r2SCAN+rVV10 run on PbS (100) (Fm-3m)/SrIn2P2 (0001) (P63/mmc), coincidence cell 3 finished: work of separation = 0.905 J/m², shortest distance across = 2.48 Å, interface dipole = -0.378 eV
r2SCAN+rVV10 run on La2Zr2O7 (110) (Fd-3m)/PbS (110) (Fm-3m) finished: work of separation = 0.46 J/m², shortest distance across = 2.33 Å, interface dipole = -0.47 eV
r2SCAN+rVV10 run on RbNdS2 (0001) (R-3m)/HfO2 (111) (Fm-3m) finished: work of separation = 0.18 J/m², shortest distance across = 3.00 Å, interface dipole = -0.83 eV
r2SCAN+rVV10 run on NiAs (10-10) (P63/mmc)/PbS (110) (Fm-3m) (remark: this method failed a lab check: work of separation) finished: work of separation = 0.63 J/m²
r2SCAN+rVV10 run on PrMg2 (111) (Fd-3m)/HfO2 (111) (Fm-3m) (remark: this method failed a lab check: work of separation) finished: work of separation = 1.28 J/m²
r2SCAN+rVV10 run on SnO2 (100) (P42/mnm)/TeO3 (01-12) (R-3c), coincidence cell 2 finished: work of separation = 1.67 J/m², shortest distance across = 1.92 Å, interface dipole = -1.42 eV
r2SCAN+rVV10 run on Cr2AlC (0001) (P63/mmc)/CsAu (110) (Pm-3m) (remark: this method failed a lab check: work of separation) finished: work of separation = 1.42 J/m²
r2SCAN+rVV10 run on YOF (0001) (R-3m)/MoSe2 (0001) (P63/mmc) finished: work of separation = 0.285 J/m², shortest distance across = 3.02 Å, interface dipole = -0.0676 eV
r2SCAN+rVV10 run on PrAlO3 (11-20) (R-3c)/CuInS2 (110) (I-42d), coincidence cell 2 finished: work of separation = 1.39 J/m², shortest distance across = 2.19 Å, interface dipole = -0.750 eV
r2SCAN+rVV10 run on Pm-3m Ca3SnO(100) on Fm-3m BaSe(100) finished: work of separation = 0.691 J/m², shortest distance across = 2.65 Å, interface dipole = 0.0479 eV
r2SCAN+rVV10 run on P63/mmc MgMoN2(10-12) on C2/m Al2O3(100) finished: work of separation = 0.91 J/m², shortest distance across = 1.95 Å, interface dipole = -0.12 eV
r2SCAN+rVV10 run on NiSi2 (110) (Fm-3m)/Zr3Ge (100) (P42/n) finished: work of separation = 3.43 J/m², shortest distance across = 2.60 Å, contact potential = 1.21 eV
r2SCAN+rVV10 run on Na (111) (Im-3m)/YGe3 (001) (Cmcm) finished: work of separation = 1.10 J/m², shortest distance across = 2.76 Å, contact potential = -1.44 eV
r2SCAN+rVV10 run on I-42d SiO2(001) on Fm-3m Tl2PtCl6(111), fit 3 finished: work of separation = 0.705 J/m², shortest distance across = 2.03 Å, interface dipole = 2.35 eV
r2SCAN+rVV10 run on P4/nmm SnO(001) on I41/a CaWO4(001) finished: work of separation = 0.47 J/m², shortest distance across = 3.13 Å, interface dipole = -0.25 eV
r2SCAN+rVV10 run on CaIr2P2 (0001) (P3221)/BP (111)B (F-43m) finished: work of separation = 2.42 J/m², shortest distance across = 2.21 Å, interface dipole = -1.31 eV
r2SCAN+rVV10 run on Zn (0001) in contact with TiSi (110) (FeB type) finished: work of separation = 1.83 J/m², work of adhesion (at most twice the metal's surface energy) = 1.15 J/m², contact angle = 0 degrees, spacing = 1.61 Å
r2SCAN+rVV10 run on Cmcm NaAlF4(010) on R-3c Fe2O3(01-12) finished: work of separation = 0.61 J/m², shortest distance across = 2.20 Å, interface dipole = -1.28 eV
r2SCAN+rVV10 run on Ag (001) in contact with Ta-terminated TaN (10−12) (tungsten carbide structure) finished: work of separation = 2.66 J/m², work of adhesion (at most twice the metal's surface energy) = 2.59 J/m², contact angle = 0 degrees, spacing = 1.86 Å
r2SCAN+rVV10 run on NbN (10-10) (P-6m2)/WTe2 (001) (Pmn21) finished: work of separation = 0.40 J/m², shortest distance across = 3.27 Å, contact potential = 0.80 eV
r2SCAN+rVV10 run on Al (100) (Fm-3m)/Pt (100) (Fm-3m), coincidence cell 4 finished: work of separation = 5.18 J/m², shortest distance across = 2.37 Å, contact potential = -1.55 eV
r2SCAN+rVV10 run on P42/mnm RuIn3(100) on P41212 TeO2(110) finished: work of separation = 1.84 J/m², shortest distance across = 2.02 Å, interface dipole = -0.97 eV
r2SCAN+rVV10 run on ZrSiSe (001) (P4/nmm)/KMgH3 (100) (Pm-3m) (remark: this method failed a lab check: work of separation) finished: work of separation = 0.22 J/m²
r2SCAN+rVV10 run on CuPd (110) in contact with Ti-terminated TiB2 (0001) (aluminium diboride type) finished: work of separation = 4.92 J/m², work of adhesion (at most twice the metal's surface energy) = 3.90 J/m², contact angle = 0 degrees, spacing = 2.15 Å